Crystal & Symmetry & Method & Result \\
\hline
CuAl2O4 & Fd-3m & r2SCAN+D3 & cell volume 516.9 Å³; number of atoms in the cell 56 \\
Cd$_{2}$HgSTe$_{2}$ & Imm2, no. 44 & WC & cell volume 374.8 Å³; number of formula units Z 2; volume per atom 31.23 Å³ \\